When In₆Ga (Pbcm) is calculated with r²SCAN, the energy width of the hyperbolic regime is 0.00 eV, the chroma is 0.0, the L* is 95, the CIELAB a* is 0.00, the b* is 0.0 and the minimum ħω_p over polarizations is 5.03 eV.
When Pd₂₁Ge₈ (I4₁/a) is calculated with r²SCAN+rVV10, the energy width of the hyperbolic regime is 0.00 eV, the chroma is 4, the L* is 80, the CIELAB a* is 1, the b* is 4 and the minimum ħω_p over polarizations is 2.09 eV.